DFT results

Q: What does r2SCAN give for Pa₅PuN₆ in C2/m?
A: The volume of the unit cell (24 atoms) is 362.6 Å³.

Task: estimate the PET-OMAD-S (machine-learned potential) result for cubic Ba2BiTaO6 in Fm-3m.
Answer: volume of the unit cell (40 atoms) 630.2 Å³

Task: estimate the r2SCAN result for K₄TlInCl₆ in C2/m.
Answer: conventional cell volume 762.7 Å³ and number of atoms in the cell 24

Q: What does PBEsol give for Zn₂HfSnO₆ in R3?
A: The unit-cell volume (hexagonal axes) is 342.7 Å³ and the number of formula units Z is 3.

Task: estimate the PBE result for CrTiVN₃ in P3m1 (remark: doubtful).
Answer: cell volume V (12 atoms) 106.9 Å³

Task: estimate the SOGGA result for Ta5VNi2 in P-4m2.
Answer: unit cell volume 122.7 Å³ and number of formula units Z 1

Q: What does PET-OMat-S+D3(BJ) (machine-learned potential) give for In₂Sb₂S₃Se₃ in R3m?
A: The unit-cell volume (hexagonal axes, 30 atoms) is 729.1 Å³ and the volume per atom is 24.30 Å³.

Task: estimate the MACE-MPA-0 (machine-learned potential) result for W2PdPt5 in C222.
Answer: unit cell volume 247.3 Å³, number of formula units Z 2 and volume per atom 15.45 Å³

Task: estimate the PET-OMAD-S (machine-learned potential) result for HfZrO4 in I-4m2.
Answer: volume of the unit cell 167.7 Å³ and number of atoms in the cell 12

Task: estimate the PBEsol result for SrNiZnAl₂ in I4mm.
Answer: cell volume V (10 atoms) 188.1 Å³

Task: estimate the PBEsol result for MgZn4S3O2 in Imm2.
Answer: volume of the conventional unit cell (Z = 2) 322.5 Å³

Q: What does r2SCAN give for Li₄PuO₅ in I4/m?
A: The cell volume is 194.4 Å³, the number of formula units Z is 2 and the volume per atom is 9.720 Å³.

Q: What does PET-OMAD-S+D3(BJ) (machine-learned potential) give for Mg₂CdZnTe₄ in Amm2?
A: The unit cell volume is 495.2 Å³ and the number of formula units Z is 2.

Q: What does r2SCAN give for MgMoN2 in R3m?
A: The unit cell volume (hexagonal axes, 36 atoms) is 348.5 Å³ and the volume per atom is 9.680 Å³.

Task: estimate the MACE-MPA-0 (machine-learned potential) result for Mo₂Co₃NiSi₆ in Pm.
Answer: cell volume (Z = 1) 165.8 Å³

Q: What does r2SCAN give for willemite-II Si3N4 in I-43d?
A: The volume of the conventional unit cell is 267.3 Å³, the number of formula units Z is 4 and the volume per atom is 9.546 Å³.